DFT results

When quadruple perovskite Sn₄Cu₃SrO₁₂ (at 300 K) is calculated with DFT (r2SCAN), the isotopically pure lattice thermal conductivity is 14 W/(m K), the isochoric heat capacity is 2.82 MJ/(m³ K), the heat capacity weighted anharmonic linewidth percent of frequency is 1.0 and the cubic forces at classical thermal displacements percent of harmonic is 15.